Computed values

Sc4CoRh3 (Pmmm)
functional: r²SCAN+SOC
magnetic anisotropy constant: 0.14 MJ/m³
magnetic anisotropy energy: 0.11 meV per magnetic atom

tetragonal Cs3 H7 Mg2 (I4/mmm, No. 139)
functional: r²SCAN+SOC
valence spin splitting: 0.00 meV
valence spin splitting coefficient α: 0.00 eV Å
conduction spin splitting: 0.00 meV
conduction spin splitting coefficient α: 0.00 eV Å

trigonal lanthanum lutetium oxide (P3m1, No. 156)
functional: vdW-DF-C09
mean electron mass: 1.12 m_e

orthorhombic Al3 Ir4 Mn1 (Pmmm, No. 47)
functional: r²SCAN
nearest neighbours (Ir–Al): 2.56 Å
nearest neighbours (Mn–Ir): 2.60 Å

K3ScSb2 (Ibam)
functional: r²SCAN+rVV10
elastic constant (C44): 8.2 GPa
elastic constant (C55): 10.1 GPa
elastic constant (C66): 9.1 GPa

orthorhombic B3 Ge1 O7 Rb1 (Pna2_1, No. 33)
functional: r²SCAN
bulk over shear modulus: 1.48
longitudinal sound speed: 4.47 km/s
transverse sound speed: 2.66 km/s
mean sound speed: 2.95 km/s
Debye temperature: 374 K
minimum lattice thermal conductivity: 0.99 W/(m K)

cubic Ca3 Cu1 Sr1 (Pm-3m, No. 221)
functional: r²SCAN+rVV10
volume: 38 Å³/atom

Zr5CrSb2 (I4/mcm)
functional: r²SCAN
mean Bader charge (Zr): 0.96 e
mean Bader charge (Cr): -1.36 e
mean Bader charge (Sb): -1.72 e

rhombohedral Be4 S5 Zn1 (R3m, No. 160)
functional: r²SCAN
lowest optical phonon at the zone centre (negative if imaginary): 74.30 cm⁻¹
mean electronic relative permittivity: 5.044
long-wavelength refractive index (mean over directions): 2.246
birefringence (extraordinary less ordinary index): 0.017

Te3Se (C2/m)
functional: r²SCAN+rVV10
resistivity times mean free path along worst axis: 14.6 ×10⁻¹⁶ Ω m²

PbO (Aem2)
functional: r²SCAN+rVV10
hole mass (along a): 1.2 m_e
hole mass (along b): 2.2 m_e
hole mass (along c): 2.4 m_e

tetragonal Ag4 Ba1 In4 (P4_2/nmc, No. 137)
functional: r²SCAN
field gradient Vzz (In): 3.91 ×10²¹ V/m²
field gradient's asymmetry (In): 0.41
quadrupole coupling size (In): 72.9 MHz
highest NQR line (In): 12.0 MHz

tetragonal Ge2 Ni2 Sr1 (I4/mmm, No. 139)
functional: r²SCAN
elastic constant (C11): 167 GPa
elastic constant (C12): 26.9 GPa
elastic constant (C13): 47.4 GPa
elastic constant (C33): 84.8 GPa
elastic constant (C44): 40.5 GPa
elastic constant (C66): 27.5 GPa

anti-CdI2-type tantalum hemicarbide, +3% isotropic strain within the (11-20) plane
functional: GW (G₀W₀@PBEsol)
calculated band gap: 0.0 eV
experimental value: unstrained Ta2C (P-3m1): band gap 0 eV (a metal, no gap)

In4Se3 (100) on top of NdOBr (001), lattice match 2
functional: r²SCAN+rVV10 with HSE06 band edges
remark: 4f levels left out
valence offset (film less substrate): 2.41 eV
conduction offset (film less substrate): -2.47 eV

orthorhombic Cs1 Cu1 Ge4 K2 (Pnma, No. 62)
functional: r²SCAN
energy of formation: -0.2 eV/atom

Ba2Ni2PdO5 (I-4m2)
functional: HSE06
mean altermagnetic splitting in HSE06: 0.051 eV

baddeleyite-type hafnia, calcium–aluminum complex (Ca_Hf–Al_Hf)
functional: HSE06
remark: the host may rearrange around Al_Hf–Ca_Hf(-1)
net spin moment (charge -1): 0 μB

CsKNa2S2 (P4mm)
functional: r²SCAN+rVV10 shifted to the HSE06 gap
onset of direct absorption at 1 per μm: 3.51 eV
calculated onset above band gap: 0.13 eV
onset of direct absorption at 10 per μm: 4.27 eV
direct absorption at 589 nm: 0.00 per μm
efficiency of an ideal solar cell 0.5 μm thick by direct absorption: 1.1 %

monoclinic Ti5 Zr1 (C2/c, No. 15)
functional: r²SCAN
field gradient Vzz (Zr): -4.28 ×10²¹ V/m²
field gradient's asymmetry (Zr): 0.19
quadrupole coupling size (Zr): 18.2 MHz
highest NQR line (Zr): 5.42 MHz

orthorhombic Fe1 Hf1 Sc2 (Pnma, No. 62)
functional: r²SCAN
calculated band gap: 0.0 eV

Cr3Fe2Si2 (R3m)
functional: r²SCAN
elastic constant (C11): 336 GPa
elastic constant (C12): 95.3 GPa
elastic constant (C13): 54.3 GPa
elastic constant (C33): 365 GPa
elastic constant (C44): 118 GPa
elastic constant (C14): 18.2 GPa

monoclinic In2 Se2 Te1 (C2/m, No. 12), p-type transport
functional: HSE06+SOC
Seebeck coefficient at 600 K (doping 1e+18 per cm³): 584 μV/K
Seebeck coefficient at 600 K (doping 1e+19 per cm³): 386 μV/K
Seebeck coefficient at 600 K (doping 1e+20 per cm³): 186 μV/K
Seebeck coefficient at 600 K (doping 1e+21 per cm³): 19 μV/K

La2Zr2O7 (Fd-3m), Co on Zr's site
functional: r²SCAN with HSE06 band edges
remark: further charges may be stable
unpaired electrons (charge +3): 4
unpaired electrons (charge +2): 3
unpaired electrons (charge +1): 2
unpaired electrons (charge 0): 1
unpaired electrons (charge -1): 4
unpaired electrons (charge -2): 3